Simulation summary

KNbS5 in P2_1/c by r2SCANh → calculated Eg^dir 2.23 eV, calculated energy gap including spin-orbit interaction 2.18 eV, theoretical density 2.90 g/cm³, decomposition energy (negative if stable) -3 meV atom⁻¹
FeW3 in Fm-3m by DFT-r2SCAN → mean density of states in a window of roughly ±0.2 eV centred on EF 0.551 states/eV per atom, average vF 3.320 10⁵ m/s, spin polarisation near the Fermi level 22.13 %, largest local spin magnetic moment μ_spin 2.520 Bohr magnetons
VPd2Pt6 in C2/m by DFT-r2SCAN → net magnetic moment μ 0.00 μ_B/atom
MgHg2CdS4 in I-42m, (102) surface, ending in MgHg2CdS4 over MgHg2CdS4 by r2SCAN+rVV10 → isotropic surface stress f (tensile positive) 0.2 N/m
USiS in P4/nmm, neutral vacant Si site (Va_Si), 24-atom cell, from the pure elements by BEEF-vdW (remark: doubtful: it includes the strain energy of another functional's geometry) → defect formation enthalpy ΔHf 1.90 eV
Pd15CuIn4 in P4/mmm, neutral Pd vacancy (site 5 of 6), 40-atom cell by DFT-PBEsol → mean density of states in a window of roughly ±0.4 eV centred on EF 0.778 states/eV per atom
Ba6NiPd in P-31c by DFT-r2SCAN → fractional change in magnetic moment per fractional change in volume 0.58
ZnBeTe2 in P-4m2 by r2SCAN and r2SCAN+rVV10 → maximum Pockels coefficient r_max 1.79 pm/V, largest product of the cubed refractive index and the Pockels coefficient 35.8 pm/V, largest electro-optic n³r normalised to the permittivity along the field 3.83 pm/V
AgFeI4 in I-4 by PBEsol+SOC (remark: not the ground state) → largest local spin magnetic moment μ_spin 3.490 Bohr magnetons, magnitude of the largest atomic orbital magnetic moment 0.125 Bohr magnetons
Ti2FeNiSb2 in R3m, (10-11) surface, ending in Fe over Ti, from the bulk band edges by DFT-r2SCAN → surface electron affinity (EA) 2.72 eV
La2AlWN5 in Pbca by the learned potential PET-OMATPES, at its own relaxed structure and not DFT's → equilibrium volume predicted by a machine-learned interatomic potential 13.55 A^3/atom, MLIP formation energy (MLIP-relaxed structures) -1.319 eV per atom, formation energy with respect to competing phases, with relaxations and energies from the same ML interatomic potential 143 meV atom⁻¹
AsSe2 in C2 by r2SCAN+rVV10 → theoretical density 4.86 g/cm³, decomposition energy (negative if stable) 15 meV atom⁻¹, cohesive energy Ec 2.91 eV per atom
TaOsAs in Pnma by Meep, on r2SCAN → photomask dense-line image contrast 96.5 %, mask-induced best-focus difference between two pitches 5.2 nm
orthorhombic FeSi2, free carriers (electrons) by r2SCAN + spin-orbit coupling (remark: The undoped crystal's own electrons and holes change the coefficient by 10 μV/K or more up to 10¹⁸ per cm³ at 600 K and up to 10¹⁹ at 900 K, and the second set's often at heavier doping and lower temperature too. Those values, of which some even have their sign reversed, hang on the gap, and on giving electrons and holes the same relaxation time. HSE06 gives these bands a gap of 1.60 eV) → Seebeck coefficient S at T = 600 K and doping concentration 1e+18 cm⁻³ -808 μV/K, Seebeck coefficient S at T = 600 K and doping concentration 1e+19 cm⁻³ -620 μV/K, Seebeck coefficient S at T = 600 K and doping concentration 1e+20 cm⁻³ -422 μV/K, Seebeck coefficient S at T = 600 K and doping concentration 1e+21 cm⁻³ -225 μV/K
MgScSi2 in P4/mmm by DFT-r2SCAN → mean density of states in a window of roughly ±0.2 eV centred on EF 0.458 states/eV per atom, average vF 6.620 10⁵ m/s, directionally averaged bare plasma frequency 6.875 eV, basal-plane Drude plasma energy ħω_p 7.284 eV, ωp ∥ c 5.974 eV, bulk resistivity × MFP, directional mean 9.190 10⁻¹⁶ Ω m²
defect chalcopyrite HgAl2Te4, Be atom occupying an Al lattice site (Be_Al) by r2SCAN+rVV10, against HSE06's band edges → deepest defect level measured from the nearest band edge 0.42 eV, donor ionization energy 1.72 eV, acceptor ionisation energy (EA − EV) 0.42 eV, classical capture barrier 0.78 eV, acceptor-related photoluminescence band maximum ħω_max 1.13 eV
ZrNi8 in I4/mmm, no spin by DFT (LDA) → mean density of states in a window of roughly ±0.4 eV centred on EF 1.666 states/eV per atom
ScTaSn in P4/nmm by DFT-r2SCAN (remark: elastically unstable) → C11 117 GPa, C12 135 GPa, C13 74.8 GPa, C33 190 GPa, C44 41.9 GPa, C66 111 GPa
Y6AgS4 in C2/m by DFT-r2SCAN → theoretical density 4.96 g/cm³, decomposition energy (negative if stable) 82 meV atom⁻¹, cohesive energy Ec 5.24 eV per atom, density of states at the Fermi energy 0.58 per eV per atom
TiWO4 in Cmmm by r2SCAN+rVV10 → ΔEf -2.71 eV per atom
Mn2CrVTe6 in R3 by r2SCAN+rVV10 → net magnetic moment μ 1.31 μ_B/atom
Nb8Ge in Fmmm by DFT-r2SCAN → total e–ph coupling constant 0.83, relative contribution of the three lowest phonon branches to λ 32 %, superconducting Tc 6.4 K, Tc (anisotropic) 6.4 K, Tc^McMillan 6.8 K, superconducting transition temperature from the Allen–Dynes formula 7.0 K
Sc3FeIn3Ge2 in P31m, neutral Sc-on-Ge antisite (Sc_Ge), 27-atom cell, from the pure elements by r2SCAN+rVV10 (remark: doubtful: it includes the strain energy of another functional's geometry) → defect formation enthalpy ΔHf 3.46 eV
Pbam Ru5Si3(100) on Fd-3m Ge(100), fit 3 by r2SCAN+rVV10 → shortest distance across the interface 2.36 Å, interface dipole (ID) -0.0782 eV
cubic double perovskite Cs2KInCl6 by r2SCAN+rVV10 → ΔEf -2.06 eV per atom
Cs3ZnH5 in I4/mcm, valence-band holes by HSE06 + spin-orbit coupling → maximum power factor divided by relaxation time at 300 K 3.5 ×10¹⁰ W/(m K² s), maximum power factor divided by relaxation time at 600 K 9.4 ×10¹⁰ W/(m K² s), maximum power factor divided by relaxation time at 900 K 16 ×10¹⁰ W/(m K² s)
La6Ru3Bi in P2_1/m by DFT-r2SCAN → worst-axis resistivity scaling figure of merit ρ0 × λ 62.1 ×10⁻¹⁶ Ω m²
La2Ni4ZnSi3 in P-4m2 by DFT-r2SCAN → calculated VBM–CBM gap 0.00 eV
CdPt2Al in P4/mmm by SevenNet-l3i5 (machine-learned potential) → mean atomic volume 16.1 A^3/atom
CaBe2P2 in P-3m1, at 600 K by DFT-r2SCAN → phonon thermal conductivity 10 W/(m K), lattice contribution to thermal conductivity in the isotopically pure limit 10 W/(m K), lattice thermal conductivity at a crystallite size of 100 nm 8.2 W/(m K), lattice thermal diffusivity 4.2 mm²/s, ρc_v 2.45 MJ/(m³ K), heat-capacity-weighted anharmonic linewidth (% of frequency) 1.8
Mn3Al in P6_3/mmc, (20-21) surface plane by DFT-r2SCAN → E_vac − EF 4.34 eV
Ag2PbCuBr6 in P1 by r2SCAN+rVV10 → D(EF) with spin-orbit interaction 0.23 per eV per atom